1. cubic perovskite RbZnF3 (Pm-3m): r²SCAN conduction-band density-of-states effective mass 0.44 m_0, conduction-band effective DOS at room temperature 7.3e+18 cm⁻³, energy distance from the lowest conduction band to the next 4.61 eV, hole effective mass 1.3 m_0, valence band DOS mass 8.2 m_0, N_v at room temperature 5.9e+20 cm⁻³
2. K3Mn2Br2F5 (No. 139): r²SCAN+U conduction-band density-of-states effective mass 0.47 m_0, conduction-band effective DOS at room temperature 8.1e+18 cm⁻³, energy separation to the next conduction band of the same spin 0.83 eV, hole effective mass 8.1 m_0, valence band DOS mass 9.5 m_0, N_v at room temperature 7.3e+20 cm⁻³
3. NaCr2RhO8 (C2/m): r²SCAN conduction-band density-of-states effective mass 2.4 m_0, conduction-band effective DOS at room temperature 9.1e+19 cm⁻³, energy distance from the lowest conduction band to the next 0.44 eV, hole effective mass 2.7 m_0, valence band DOS mass 8.7 m_0, N_v at room temperature 6.4e+20 cm⁻³
4. RbNaMoF6 (No. 163): r²SCAN+U conduction-band density-of-states effective mass 12 m_0, conduction-band effective DOS at room temperature 1.1e+21 cm⁻³, energy separation to the next conduction band of the same spin 0.00 eV, energy distance to the bottom of the conduction band of opposite spin 1.08 eV, valence band DOS mass 26 m_0, N_v at room temperature 3.3e+21 cm⁻³
5. FeInGaF6 (C2): r²SCAN+U conduction-band density-of-states effective mass 0.33 m_0, conduction-band effective DOS at room temperature 4.8e+18 cm⁻³, energy separation to the next conduction band of the same spin 2.12 eV, energy distance to the bottom of the conduction band of opposite spin 0.12 eV, valence band DOS mass 22 m_0, N_v at room temperature 2.6e+21 cm⁻³
6. CaCr2(P2O7)2 (No. 1): r²SCAN+U conduction-band density-of-states effective mass 6.7 m_0, conduction-band effective DOS at room temperature 4.3e+20 cm⁻³, energy separation to the next conduction band of the same spin 0.29 eV, hole effective mass 6.8 m_0, valence band DOS mass 7.1 m_0, N_v at room temperature 4.7e+20 cm⁻³
7. K2TiSb2Se6 (No. 12): r²SCAN+rVV10 conduction-band density-of-states effective mass 8.6 m_0, conduction-band effective DOS at room temperature 6.3e+20 cm⁻³, energy distance from the lowest conduction band to the next 0.02 eV, hole effective mass 0.23 m_0, valence band DOS mass 0.88 m_0, N_v at room temperature 2.1e+19 cm⁻³
8. C16H14F3NO3 (P-1): r²SCAN+rVV10 conduction-band density-of-states effective mass 5.2 m_0, conduction-band effective DOS at room temperature 3e+20 cm⁻³, energy distance from the lowest conduction band to the next 0.30 eV, hole effective mass 45 m_0, valence band DOS mass 16 m_0, N_v at room temperature 1.6e+21 cm⁻³